Simulation summary

GGA-PBEsol gives In<sub>4</sub>AuSb<sub>2</sub>As<sub>3</sub> (#44) a B<sub>0</sub> of 53 GPa.
r2SCAN+rVV10 shifted to the HSE06 gap predicts that Tl2Bi2NpS6 (C2/m) has a principal index of refraction at λ = 589 nm with vibration direction 32° from c of 2.98, a refractive index at 589 nm for light polarized at 14° to a of 3.15 and a real part of the refractive index for E ∥ b at 589 nm of 3.16.
r2SCAN+rVV10 with HSE06 band edges gives Ti<sub>2</sub>AlC (0001) [P6<sub>3</sub>/mmc]/silicon nitride (10-10) [P31c] (remark: this method failed a lab check: a barrier's change between two metals on one substrate) an n-SBH of 3.64 eV and a p-SBH of 2.51 eV.
r²SCAN predicts that Ba<sub>2</sub>MoN<sub>3</sub> (#2) has an electric field gradient V<sub>zz</sub> at Mo of -9.72 ×10²¹ V/m², a (V<sub>xx</sub> − V<sub>yy</sub>)/V<sub>zz</sub> at the Mo site of 0.37, a size of the Mo NMR quadrupolar coupling C<sub>Q</sub> of 5.17 MHz and a highest NQR transition frequency for Mo of 1.51 MHz.
PBEsol+D3(BJ) predicts that Rb2CaF2I2 (I4/mmm) has an orientationally averaged effective hole mass (harmonic average) of 0.926 m_0.
HSE06 predicts that the (0 1 0) surface plane of Hf<sub>3</sub>BSe<sub>3</sub> (#11) (7.1 Å film) has a surface ionization potential of 4.33 eV.
r2SCAN+U gives KFeO2 (I-42d) a shear elastic modulus of 23 GPa and a Young's modulus of 61 GPa.
r²SCAN gives Sr<sub>2</sub>MgPd<sub>3</sub>Sn<sub>4</sub> (#115) an absorptive part of the interband relative permittivity at 0.5 eV of 64, an absorptive part of the interband relative permittivity at 0.75 eV of 35, an absorptive part of the interband relative permittivity at 1 eV of 25, an absorptive part of the interband relative permittivity at 1.25 eV of 19, an absorptive part of the interband relative permittivity at 1.5 eV of 17 and an absorptive part of the interband relative permittivity at 2 eV of 7.7.
r²SCAN gives YBi(PO<sub>4</sub>)<sub>2</sub> (#119) a CBM shift per unit temperature at 300 K excluding lattice expansion of -0.63 meV/K, a zero-point shift ΔE<sub>CBM</sub> excluding lattice expansion of -301 meV and a CB edge energy shift ΔE<sub>c</sub> at 300 K excluding lattice expansion of -412 meV.
r²SCAN gives Rb<sub>2</sub>KAgF<sub>6</sub> (#87) a formation energy from the elements of -2.34 eV atom⁻¹.
r²SCAN gives the (10-12) surface plane of NiAs-type chromium(II) telluride a work function of 4.27 eV.
r2SCAN+rVV10 with HSE06 band edges gives BaMoO<sub>3</sub> (111) [Pm-3m]/magnesium germanium nitride (010) [Pna2<sub>1</sub>] (remark: this method failed a lab check: a barrier's change between two metals on one substrate) an n-SBH of 1.65 eV and a p-SBH of 2.52 eV.